Simulation summary

PBEsol+D3(BJ) run on SnAg8 (I4/mmm, No. 139) (remark: doubtful: it includes the strain energy of another functional's geometry) finished: formation energy from the elements = 0.00 eV atom⁻¹
r2SCAN+rVV10 run on VHf12Be11CsTe12 (Cm, No. 8) finished: formation energy from the elements = -0.59 eV atom⁻¹